With r²SCAN, we obtain for zinc aluminum selenide (ZnAl<sub>2</sub>Se<sub>4</sub>) (P3m1, No. 156) a magnetic moment of 0.00 μB per formula unit.
With r²SCAN, we obtain for ZnAu<sub>2</sub>CaSi (P4/nmm, No. 129) a total spin moment of 0.00 μB per formula unit.
Calculations on Cr<sub>4</sub>MgO<sub>7</sub> (C2/c, No. 15) with r²SCAN (remark: another spin order may be lower) yield a magnetic moment of 12.0 μB/formula unit.
Calculations on InBi<sub>2</sub>K<sub>3</sub>S<sub>6</sub> (R3m, No. 160) with r²SCAN+rVV10 yield a magnetic moment of 0.00 μB/formula unit.
Calculations on TaHg<sub>2</sub>RbF<sub>8</sub> (P-31c, No. 163) with HSE06 yield a net moment of 0.00 μB/formula unit.
Calculations on Hg<sub>2</sub>Cs<sub>4</sub>Br<sub>3</sub> (P4/mmm, No. 123) with r²SCAN+rVV10 yield a total spin moment of 0.00 μB/formula unit.
With HSE06+D3, we obtain for TiBrCl (R3m, No. 160) (remark: the magnetic order is undecided) a total spin moment per formula unit of 0.00 μB.
Calculations on Mg<sub>12</sub>Pr (I4/mmm, No. 139) with r²SCAN (remark: 4f moments left out) yield a total magnetic moment of 0.00 μB per formula unit.
Calculations on Pt<sub>5</sub>Ca<sub>6</sub> (Immm, No. 71) with r²SCAN yield a magnetic moment of 0.00 μB/formula unit.
Calculations on rocksalt sodium bromide with r²SCAN yield a total magnetic moment per formula unit of 0.00 μB.
With PBE, we obtain for AlLiK<sub>2</sub>F<sub>6</sub> (R-3m, No. 166) a total magnetic moment per formula unit of 0.00 μB.
With r²SCAN, we obtain for K3(SeO4)F (I4/mcm) a net moment of 0.00 μB/formula unit.